DFT results

## copper zirconium tin sulfide Cu2ZrSn2S5 (C2/m)
r²SCAN results
calculated lowest direct energy gap with spin–orbit effects: 0.79 eV

## Sc4SeS5 (C2/m)
r²SCAN results
effective hole mass along a direction tilted 28° from the normal to the a–b plane: 0.63 m_e
b-axis hole effective mass: 1.2 m_e
valence-band hole effective mass at an angle of 28° to a: 1.3 m_e

## MgZn5S3Se3 (P3m1)
PBEsol results
mean atomic volume: 21 Å^3/atom

## GeVO4 (I4_1md)
spin-polarised G0W0 from HSE06 results
HSE06+G0W0 offset of the lowest empty d level above the conduction band minimum: 0.00 eV

## La-Sc-Pd compound LaScPd2 (P4/mmm)
r²SCAN results
elastic constant C11: 114 GPa
elastic constant C12: 70.4 GPa
elastic constant C13: 78.6 GPa
elastic constant C33: 149 GPa
elastic constant C44: 16.2 GPa
elastic constant C66: 34.0 GPa

## W2Mo5 (R-3m)
r²SCAN results
elastic shear modulus: 138 GPa
elastic modulus (E): 356 GPa

## BaLaAu4 (I-4m2)
r²SCAN results
hyperbolic bandwidth: 0.00 eV
avg. Im ε_inter for λ from 800 to 2500 nm: 29

## Hf-Zr-Cu-Sn compound HfZrCu2Sn4 (P4mm), neutral Zr antisite on the Cu site (ZrCu), supercell of 32 atoms
HSE06 results
mean density of states in a window of roughly ±0.4 eV centred on E_F: 0.330 states/eV per atom

## indium fluoride In2F3 (P-1)
r²SCAN results
ΔH_f: -2.2 eV atom⁻¹

## Ba-Mg-Au compound Ba4MgAu3 (Pmm2)
r²SCAN results
450 nm reflectance: 39 %
550 nm reflectance: 51 %
633 nm reflectance: 60 %
650 nm reflectance: 62 %

## Ir-In compound Ir5In6 (Immm)
r²SCAN results
Ir 5d orbital occupancy per atom: 8.2
centroid of the occupied Ir 5d PDOS (E_F = 0): -2.73 eV
In 5s orbital occupancy per atom: 1.0
centroid of the occupied In 5s PDOS (E_F = 0): -7.04 eV
In 5p orbital occupancy per atom: 2.1
centroid of the occupied In 5p PDOS (E_F = 0): -4.45 eV

## tetragonal HfO2(101)/cubic Rb2Te(111) heterojunction
r2SCAN+rVV10 with HSE06 band edges results
VBM of HfO2 relative to Rb2Te: -2.92 eV
CBM of HfO2 relative to Rb2Te: 0.86 eV

## magnesium vanadium tungsten oxide Mg2VWO6 (P1)
r2SCAN+U results
elastic shear modulus: 96 GPa
elastic modulus (E): 247 GPa

## In-Ga-Al compound In3Ga12Al (P4/mmm)
r²SCAN results
electronic DOS at the Fermi energy: 0.39 per eV per atom

## hexagonal AlN(10-10) deposited on hexagonal InN(10-10)
r2SCAN+rVV10 results
work of separation: 1.98 J/m²
minimum atom–atom distance between film and substrate: 1.55 angstrom
interface dipole Δ: -0.316 eV

## KAgZrTe3 (Cmcm)
r2SCAN+rVV10 results
remark: without spin-orbit coupling
calculated E_gap: 0.0 eV

## BaMg5Bi4 (P-3m1), (0001) surface, ending in half a plane of Mg over Bi, from the bulk band edges
HSE06 results
surface electron affinity (EA): 3.6 eV

## Cs-Cd compound CsCd (P-1)
r2SCAN+rVV10 results
magnetic moment per atom: 0.0 μB/atom

## InGa3Sb3As7 (R3m)
HISS results
calculated E_gap: 0.0 eV

## potassium sulfide K2S5 (P2_12_12_1)
r2SCAN+rVV10 results
B/G ratio: 1.94
longitudinal wave velocity: 3.71 km s⁻¹
transverse elastic wave velocity v_t: 2.05 km s⁻¹
mean acoustic wave velocity: 2.28 km s⁻¹
Debye temperature: 231 K
theoretical minimum κ_L: 0.50 W/mK

## Ca-Ir-Pd compound Ca4IrPd (C2/c)
r²SCAN results
CIELAB lightness: 76
CIELAB a*: -2
b*: 9
chroma in the CIE L*a*b* colour space: 9

## cesium beryllium hydride Cs2BeH4 (Pnma)
r²SCAN results
electron effective mass along the b axis: 1.1 m_e
electron effective mass along a: 1.2 m_e
m_e* along c: 1.5 m_e

## Ba2SrO3 (P-3m1), holes
HSE06+SOC results
Seebeck coefficient (1e+18 cm⁻³ doping, 300 K): 726 uV/K
Seebeck coefficient (1e+19 cm⁻³ doping, 300 K): 528 uV/K
Seebeck coefficient (1e+20 cm⁻³ doping, 300 K): 333 uV/K
Seebeck coefficient (1e+21 cm⁻³ doping, 300 K): 159 uV/K

## potassium titanium sulfide KTiS2 (R-3m)
r²SCAN results
mean atomic volume: 21 Å^3/atom